Computed values

- MgTiN2 in R-3m: PET-OMAD-S (machine-learned potential) unit cell volume (hexagonal axes) 116.2 Å³, number of atoms in the cell 12, volume per atom 9.687 Å³
- triclinic SbNH3Cl5 in P1: optB86b-vdW unit-cell volume 211.4 Å³, number of atoms in the cell 10
- Ti2AlSi2 in P4/mbm: r²SCAN cell volume (Z = 2) 148.3 Å³
- SiO2 in P6222: LDA volume of the conventional unit cell 120.8 Å³, number of formula units Z 3